Calculated properties

At the PBEsol level, In3AlP4 (space group P-4m2) shows an average volume per atom of 24 Å3/atom.
According to r2SCAN, VNi4Ir (space group C2/m) has a calculated electronic band gap of 0.0 eV.